DFT results

rhombohedral BaNbO6PbSc [R3] by PBEsol -> volume of the unit cell (hexagonal axes) 406.6 Å³, number of formula units Z 3
monoclinic Fe3Mn [C2/m] by PBE (remark: doubtful) -> volume of the unit cell (8 atoms) 89.19 Å³, volume per atom 11.15 Å³
monoclinic Br3ClI2Rb2Te [Cm] by r2SCAN -> volume of the unit cell (Z = 2) 690.8 Å³, volume per atom 38.38 Å³
tetragonal Al2Co2FePtTi2 [P-4m2] by MS-B86bl (remark: doubtful) -> volume of the unit cell (Z = 1) 104.5 Å³
CsCl-type potassium bromide by PBE+D3(BJ) -> volume of the unit cell 61.66 Å³, number of formula units Z 1
cubic hafnium silicate (HfSiO4) [F-43m] by PBE -> volume of the unit cell (24 atoms) 570.3 Å³
KLiHgS2 [P3m1] by r2SCAN+rVV10 -> volume of the unit cell (Z = 1) 115.2 Å³
tetragonal ceria (CeO2) [P42/mnm] by r2SCAN -> volume of the unit cell (Z = 2) 94.50 Å³, volume per atom 15.75 Å³
rhombohedral silver arsenate (Ag3AsO4) [R3c] by HSE06 (remark: doubtful) -> volume of the unit cell (hexagonal axes, 48 atoms) 711.7 Å³
cubic cadmium phosphide (Cd3P2) [Pn-3m] by LDA -> volume of the unit cell 229.0 Å³, number of atoms in the cell 10
orthorhombic Ca2MgS2Te [Immm] by r2SCAN -> volume of the unit cell 290.1 Å³, number of atoms in the cell 12, volume per atom 24.17 Å³
RaSr3Ti4O12 [Im-3m] by r2SCAN+rVV10 -> volume of the unit cell 486.8 Å³, number of formula units Z 2
orthorhombic lithium tetrafluoroborate (LiBF4) [Pna21] by r2SCAN -> volume of the unit cell (24 atoms) 254.2 Å³
3R-NbSe2 [R3m] by rev-vdW-DF2 -> volume of the unit cell (hexagonal axes, 9 atoms) 196.6 Å³, volume per atom 21.84 Å³
orthorhombic AgAsO4Sr [Cmcm] by r2SCAN+D3(BJ) -> volume of the unit cell (Z = 4) 419.9 Å³
cubic ordered SrSe0.75S0.25 [Pm-3m] by PBEsol -> volume of the unit cell 232.7 Å³, number of atoms in the cell 8